Calculations on lithium barium scandium oxide (LiBa2ScO4) (space group P4/mmm) with DFT-r2SCAN yield a conventional cell volume (8 atoms) of 135.9 Å³.
With r2SCAN+D4, we obtain for As3POS5 (space group P21/m) a conventional cell volume (20 atoms) of 482.0 Å³.
Calculations on Ag3Bi3InSe8 (space group R-3m) with r2SCAN+rVV10 yield a conventional cell volume (hexagonal axes) of 1124 Å³ and a number of atoms in the cell of 45.
Calculations on Mo3RuCN3 (space group Pm) with SevenNet-0 (machine-learned potential) yield a conventional cell volume of 83.12 Å³, a number of atoms in the cell of 8 and a volume per atom of 10.39 Å³.
With DFT-r2SCAN, we obtain for cobalt platinum oxide (Co2Pt3O8) (space group P4332) a conventional cell volume of 606.8 Å³ and a number of atoms in the cell of 52.
Calculations on zirconium titanium tungsten nitride (ZrTiWN3) (space group P3m1) with DFT-r2SCAN yield a conventional cell volume (6 atoms) of 62.95 Å³ and a volume per atom of 10.49 Å³.
Calculations on intermetallic MnRh (space group Pm-3m) with DFT-PBEsol (remark: not the ground state) yield a conventional cell volume of 26.57 Å³, a number of formula units Z of 1 and a volume per atom of 13.28 Å³.
Calculations on B1 ZnO with DFT (LDA) yield a conventional cell volume of 74.94 Å³ and a number of atoms in the cell of 8.